1. CsCu4S3 (space group P4/mmm): DFT-r2SCAN nearest-neighbour Cu–S distance 2.30 angstrom, nearest-neighbour Cs–S distance 3.58 angstrom
2. Na2LaCeSe4 (sodium lanthanum cerium selenide) (space group P2/m, monoclinic): r²SCAN+rVV10 nearest-neighbour Ce–Se distance 2.98 angstrom, nearest-neighbour La–Se distance 3.00 angstrom, nearest-neighbour Na–Se distance 3.05 angstrom
3. intermetallic RhAl2 (space group I4/mmm, tetragonal): DFT-r2SCAN nearest-neighbour Rh–Al distance 2.61 angstrom
4. intermetallic Ca3Au4Sn4 (space group Immm, orthorhombic): DFT-r2SCAN nearest-neighbour Au–Sn distance 2.73 angstrom, nearest-neighbour Ca–Au distance 3.21 angstrom
5. AgCrF4 (silver chromium fluoride) (space group P21/c, monoclinic): r²SCAN+U nearest-neighbour Cr–F distance 1.88 angstrom, nearest-neighbour Ag–F distance 2.31 angstrom
6. KPbMnCl5 (potassium lead manganese chloride) (space group C2/c, monoclinic): r²SCAN+U+rVV10 nearest-neighbour Mn–Cl distance 2.36 angstrom, nearest-neighbour Pb–Cl distance 2.79 angstrom, nearest-neighbour K–Cl distance 3.04 angstrom
7. intermetallic TaW (space group P21/m, monoclinic): DFT-r2SCAN nearest-neighbour Ta–W distance 2.76 angstrom
8. PbAl2I2Br6 (space group C2/m): r²SCAN+rVV10 nearest-neighbour Al–Br distance 2.33 angstrom, nearest-neighbour Al–I distance 2.50 angstrom, nearest-neighbour Pb–Br distance 3.02 angstrom